Computed values

crystal & symmetry & system & method & remark & defect acceptor ionization energy E_A − E_V calculated with HSE06 [eV] & HSE06 trap depth of the deepest defect level, relative to the nearest band edge [eV] \\
\hline
SnGe3Te4 & R3m & interstitial Mg & a hydrogen-like model (on r2SCAN+rVV10's band mass) & a hydrogen-like estimate & 0.00 & 0.00 \\